Within linear response in LDA, TaVB4 (space group P6/mmm) is found to have a highest Stoner factor of 0.72.